DFT results

| Compound | Symmetry | Method | Remark | Mixing enthalpy with respect to Fm-3m Ba2CrNbO6 and Fm-3m Ba2CrNbS6 [meV atom⁻¹] |
|---|---|---|---|---|
| Ba2CrNbS4O2 | I4/mmm | HISS | not the ground state; doubtful: the cell and its end members may not have kept one structure | 45.81 |